Computed values

Calculations on Pd incorporated on the Ca sublattice (site 1 of 2) in monoclinic Ca3O8V2 (C2/m, no. 12) (sublattice concentration 1/12) with r2SCAN yield a net spin magnetisation per cell of 2 Bohr magnetons and a maximum local spin moment of 1.362 Bohr magnetons.